Simulation summary

Cr1 Ir6 W1 (space group P6̄m2, #187) | r2SCAN | energy above hull 18 meV/atom | cohesive energy 7.06 eV/atom | states at Fermi level 0.61 per eV per atom | unenhanced Sommerfeld coefficient 11.44 mJ/(mol K²) | density 20.4 g/cm³ | formation energy with spin-orbit coupling -0.285 eV/atom
Ag1 La1 Rh1 Sn2 (space group P4/nmm, #129) | r2SCAN | energy above hull 0.0 meV/atom | cohesive energy 4.43 eV/atom | states at Fermi level 0.46 per eV per atom | unenhanced Sommerfeld coefficient 5.40 mJ/(mol K²) | density 8.41 g/cm³ | formation energy with spin-orbit coupling -0.681 eV/atom
Ge1 Nb6 Sb1 (space group Pm3̄, #200) | r2SCAN | energy above hull 40 meV/atom | cohesive energy 5.96 eV/atom | states at Fermi level 1.23 per eV per atom | unenhanced Sommerfeld coefficient 23.28 mJ/(mol K²) | density 8.79 g/cm³ | formation energy with spin-orbit coupling -0.333 eV/atom
phenakite-type Li₂SeO₄ | r2SCAN | vibrational entropy (50 K) 9.8 J/(mol K) | vibrational entropy (100 K) 32.2 J/(mol K) | vibrational entropy (200 K) 79.8 J/(mol K) | vibrational entropy (298 K) 123.2 J/(mol K) | vibrational entropy (600 K) 221.9 J/(mol K) | vibrational entropy (1000 K) 305.2 J/(mol K)
Au12 La2 Si7 (space group P3̄, #147) | r2SCAN | energy above hull 71 meV/atom | cohesive energy 4.17 eV/atom | states at Fermi level 0.27 per eV per atom | unenhanced Sommerfeld coefficient 13.2 mJ/(mol K²) | density 12.13 g/cm³ | formation energy with spin-orbit coupling -0.309 eV/atom
Ge1 Rh4 Ti1 Zn2 (space group P4/mmm, #123) | PBEsol+DMFT | electronic heat capacity coefficient γ 6.568 mJ/(mol K²)
Au8 Sn1 Zn2 (space group C2/m, #12) | r2SCAN | energy above hull 57 meV/atom | cohesive energy 3.13 eV/atom | states at Fermi level 0.31 per eV per atom | unenhanced Sommerfeld coefficient 7.9 mJ/(mol K²) | density 15.2 g/cm³ | formation energy with spin-orbit coupling -0.077 eV/atom
Cd4OF6 (space group P42/nmc) | r2SCAN | isochoric heat capacity (50 K) 57 J/(mol K) | isochoric heat capacity (100 K) 136 J/(mol K) | isochoric heat capacity (200 K) 214 J/(mol K) | isochoric heat capacity (298 K) 243 J/(mol K) | isochoric heat capacity (600 K) 266 J/(mol K) | isochoric heat capacity (1000 K) 272 J/(mol K)
amorphous Zr61W39 | r2SCAN (remark: a learned potential made the glass; some cells are partly ordered) | vibrational entropy at 300 K 4.73 k_B per atom | zero-point energy 24.6 meV/atom
Ge3 P1 Ru4 Y2 (space group P4mm, #99) | r2SCAN | energy above hull 1 meV/atom | cohesive energy 5.68 eV/atom | states at Fermi level 0.43 per eV per atom | unenhanced Sommerfeld coefficient 10.2 mJ/(mol K²) | density 8.08 g/cm³
B2 Co2 Sc1 (space group I4/mmm, #139) | r2SCAN, harmonic | ratio of the lowest phonon gap's upper edge to its lower (1 if there is no gap) by r2SCAN 1.06 | zero-point energy by r2SCAN 66.2 meV per atom | vibrational entropy at 298 K by r2SCAN 86.5 J/(mol K)
Ge1 Pt2 Sr2 (space group C2/c, #15) | r2SCAN | energy above hull 31 meV/atom | cohesive energy 4.69 eV/atom | states at Fermi level 0.46 per eV per atom | unenhanced Sommerfeld coefficient 5.45 mJ/(mol K²) | density 9.05 g/cm³ | formation energy with spin-orbit coupling -0.900 eV/atom
RhPt3 (space group Pmmm) | r2SCAN | lowest optical phonon at the zone centre (negative if imaginary) 78.01 cm⁻¹ | mean linear thermal expansion coefficient at 300 K 8.832 10⁻⁶/K | mean Grüneisen parameter at 300 K 2.605 | heat capacity at constant pressure at 300 K 102.96 J/(mol K) | entropy at 298.15 K 157.32 J/(mol K)
KMgSb (space group P4/nmm) | PET-OMAD-S (machine-learned potential) | lowest optical phonon at the zone centre (negative if imaginary) 75.04 cm⁻¹ | mean linear thermal expansion coefficient at 300 K 25.48 10⁻⁶/K | thermal expansion coefficient across the c axis at 300 K 24.52 10⁻⁶/K | thermal expansion coefficient along the c axis at 300 K 27.40 10⁻⁶/K | mean Grüneisen parameter at 300 K 1.359 | heat capacity at constant pressure at 300 K 74.13 J/(mol K)
Tb3Ni7B2 (space group P63/mmc) | r2SCAN | energy above hull 0.0 meV/atom | states at Fermi level 0.46 per eV per atom | unenhanced Sommerfeld coefficient 13.1 mJ/(mol K²) | density 9.63 g/cm³
Ag1 La4 Ni1 (space group P2₁/m, #11) | r2SCAN | energy above hull 27 meV/atom | cohesive energy 4.05 eV/atom | states at Fermi level 0.79 per eV per atom | unenhanced Sommerfeld coefficient 11.22 mJ/(mol K²) | density 6.60 g/cm³
Al2 N4 Sr3 (space group Pnna, #52) | r2SCAN | volume at 300 K 15.86 Å³/atom | density at 300 K 4.34 g/cm³ | static bulk modulus 93 GPa | bulk modulus at 0 K 90 GPa | bulk modulus at 300 K 89 GPa | heat capacity at constant pressure at 300 K 176.4 J/(mol K); vs experiment: Al2 N4 Sr3 (orthorhombic): density 4.38 g/cm³ (single crystal, calculated from lattice parameters)
YPtAu (space group Cmcm) | r2SCAN | energy above hull 33 meV/atom | cohesive energy 5.44 eV/atom | states at Fermi level 0.49 per eV per atom | unenhanced Sommerfeld coefficient 3.48 mJ/(mol K²) | density 12.84 g/cm³ | formation energy with spin-orbit coupling -1.010 eV/atom
Ca2 Ni3 P4 Rh1 (space group P4̄m2, #115) | r2SCAN | energy above hull 61 meV/atom | cohesive energy 4.62 eV/atom | states at Fermi level 0.56 per eV per atom | unenhanced Sommerfeld coefficient 13.2 mJ/(mol K²) | density 5.45 g/cm³
Co1 Hg4 Y5 (space group P4/mmm, #123) | PBEsol+DMFT | electronic heat capacity coefficient γ 29.48 mJ/(mol K²)
Mo1 O12 Sc6 (space group R3̄, #148) | r2SCAN | isochoric heat capacity (50 K) 34 J/(mol K) | isochoric heat capacity (100 K) 124 J/(mol K) | isochoric heat capacity (200 K) 276 J/(mol K) | isochoric heat capacity (298 K) 357 J/(mol K) | isochoric heat capacity (600 K) 439 J/(mol K) | isochoric heat capacity (1000 K) 460 J/(mol K)
Ti2S3Se (space group P3m1) | PBEsol+DMFT | electronic heat capacity coefficient γ 2.034 mJ/(mol K²)
K2SnSe3 (space group P-1) | r2SCAN+rVV10 | isochoric heat capacity (50 K) 74.4 J/(mol K) | isochoric heat capacity (100 K) 116.4 J/(mol K) | isochoric heat capacity (200 K) 139.2 J/(mol K) | isochoric heat capacity (298 K) 144.6 J/(mol K) | isochoric heat capacity (600 K) 148.2 J/(mol K) | isochoric heat capacity (1000 K) 149.4 J/(mol K)
Br5 Cl1 Cs2 Th1 (space group I4mm, #107) | r2SCAN+rVV10 | vibrational entropy (50 K) 132.3 J/(mol K) | vibrational entropy (100 K) 250.2 J/(mol K) | vibrational entropy (200 K) 392.4 J/(mol K) | vibrational entropy (298 K) 478.8 J/(mol K) | vibrational entropy (600 K) 633.6 J/(mol K) | vibrational entropy (1000 K) 747.9 J/(mol K)
Ge2 Mg1 Rh2 (space group I4/mmm, #139) | r2SCAN | energy above hull 76 meV/atom | cohesive energy 4.58 eV/atom | states at Fermi level 0.34 per eV per atom | unenhanced Sommerfeld coefficient 4.05 mJ/(mol K²) | density 7.39 g/cm³
Rh4IrPd (space group P4/mmm) | r2SCAN | energy above hull 46 meV/atom | cohesive energy 5.47 eV/atom | states at Fermi level 1.44 per eV per atom | unenhanced Sommerfeld coefficient 20.28 mJ/(mol K²) | density 14.05 g/cm³ | formation energy with spin-orbit coupling 0.025 eV/atom
double perovskite La₂MgTiO₆ | r2SCAN | vibrational entropy (50 K) 14 J/(mol K) | vibrational entropy (100 K) 51 J/(mol K) | vibrational entropy (200 K) 134 J/(mol K) | vibrational entropy (298 K) 206 J/(mol K) | vibrational entropy (600 K) 359 J/(mol K) | vibrational entropy (1000 K) 481 J/(mol K)
Au5 Ru3 (space group Pmmn, #59) | PET-MAD, harmonic, on a structure that the potential relaxed and DFT didn't | ratio of the lowest phonon gap's upper edge to its lower (1 if there is no gap) by a learned potential 1 | zero-point energy by a learned potential 22.2 meV per atom | vibrational entropy at 298 K by a learned potential 338.4 J/(mol K)
Co5 Nb1 (space group F4̄3m, #216) | r2SCAN | energy above hull 47 meV/atom | cohesive energy 5.01 eV/atom | states at Fermi level 0.93 per eV per atom | unenhanced Sommerfeld coefficient 13.08 mJ/(mol K²) | density 8.94 g/cm³
TaAl (space group Cmmm) | r2SCAN | energy above hull 51 meV/atom | cohesive energy 6.05 eV/atom | states at Fermi level 0.33 per eV per atom | unenhanced Sommerfeld coefficient 1.54 mJ/(mol K²) | density 10.43 g/cm³ | formation energy with spin-orbit coupling -0.280 eV/atom; vs experiment: TaAl (phase not stated): formation enthalpy -19.2 kcal/mol (298 K)
La14 Mg1 Sn1 (space group P4/mmm, #123) | r2SCAN | energy above hull 20 meV/atom | cohesive energy 3.89 eV/atom | states at Fermi level 1.03 per eV per atom | unenhanced Sommerfeld coefficient 38.9 mJ/(mol K²) | density 6.13 g/cm³ | formation energy with spin-orbit coupling -0.138 eV/atom
Mn2 Pt8 Ta1 (space group C2/m, #12) | r2SCAN | energy above hull 90 meV/atom | cohesive energy 6.02 eV/atom | states at Fermi level 0.71 per eV per atom | unenhanced Sommerfeld coefficient 18.5 mJ/(mol K²) | density 18.32 g/cm³ | formation energy with spin-orbit coupling -0.560 eV/atom